Simulation summary

Ba4Mg3Ag2 [C2/m]
functional: DFT (r2SCAN)
elastic constant (C11): 19.5 GPa
elastic constant (C12): 17.3 GPa
elastic constant (C13): 9.3 GPa
elastic constant (C22): 27.9 GPa
elastic constant (C23): 11.5 GPa
elastic constant (C33): 25.8 GPa

C22H28N2O4 [P-1, no. 2]
functional: r²SCAN+rVV10
elastic constant (C44): 4.5 GPa
elastic constant (C55): 13.3 GPa
elastic constant (C66): 7.9 GPa
elastic constant (C14): -1.8 GPa
elastic constant (C15): 13.6 GPa
elastic constant (C16): -5.0 GPa

PdC10N2H10Cl2 [P-1, no. 2]
functional: r²SCAN+rVV10
elastic constant (C45): -0.1 GPa
elastic constant (C46): -1.3 GPa
elastic constant (C56): 1.6 GPa

HfCuAu [I4mm, no. 107]
functional: DFT (r2SCAN)
elastic constant (C11): 175 GPa
elastic constant (C12): 160 GPa
elastic constant (C13): 130 GPa
elastic constant (C33): 258 GPa
elastic constant (C44): 63.7 GPa
elastic constant (C66): 111 GPa

PdBr2 [C2/c]
functional: r²SCAN+rVV10
elastic constant (C44): 4.7 GPa
elastic constant (C55): 11.4 GPa
elastic constant (C66): 2.9 GPa
elastic constant (C15): 0.2 GPa
elastic constant (C25): -3.1 GPa
elastic constant (C35): 3.3 GPa

Sr2CrReO6 [Fm-3m, no. 225]
functional: r²SCAN+U
elastic constant (C11): 332 GPa
elastic constant (C12): 115 GPa
elastic constant (C44): 93.2 GPa

ThGa2 [P6/mmm, no. 191]
functional: DFT (r2SCAN)
elastic constant (C11): 195 GPa
elastic constant (C12): 58.3 GPa
elastic constant (C13): 67.2 GPa
elastic constant (C33): 141 GPa
elastic constant (C44): 83.3 GPa

MnIr2Ga4 [R-3m, no. 166]
functional: DFT (r2SCAN)
elastic constant (C11): 262 GPa
elastic constant (C12): 154 GPa
elastic constant (C13): 94.4 GPa
elastic constant (C33): 271 GPa
elastic constant (C44): 47.6 GPa
elastic constant (C14): -10.5 GPa

Zr5Sb3 [Pnma, no. 62]
functional: DFT (r2SCAN)
elastic constant (C44): 35.1 GPa
elastic constant (C55): 55.9 GPa
elastic constant (C66): 54.9 GPa

Sr2NiPtAl4 [Amm2, no. 38]
functional: DFT (r2SCAN)
elastic constant (C11): 126 GPa
elastic constant (C12): 48.5 GPa
elastic constant (C13): 35.9 GPa
elastic constant (C22): 149 GPa
elastic constant (C23): 27.9 GPa
elastic constant (C33): 83.7 GPa

stannite-type Cu2ZnSiS4
functional: DFT (r2SCAN)
elastic constant (C11): 122 GPa
elastic constant (C12): 73.7 GPa
elastic constant (C13): 71.8 GPa
elastic constant (C33): 119 GPa
elastic constant (C44): 52.4 GPa
elastic constant (C66): 52.2 GPa

Ca5Zn6 [Cmmm, no. 65]
functional: DFT (r2SCAN)
elastic constant (C11): 58.4 GPa
elastic constant (C12): 35.8 GPa
elastic constant (C13): 32.1 GPa
elastic constant (C22): 49.8 GPa
elastic constant (C23): 26.7 GPa
elastic constant (C33): 40.4 GPa